Simulation summary

- Cd1 Cl3 H1 in P2_1/m: r2SCAN+rVV10 shifted to the HSE06 gap refractive index at 589 nm (at 27° from a) 1.75, refractive index at 589 nm (along b) 1.79, refractive index at 589 nm (at 33° from c) 1.88